- GaBP₂ (P-4m2): r²SCAN transverse elastic wave velocity in the polycrystal 4.907 km s⁻¹, θD from the mean sound velocity 644.5 K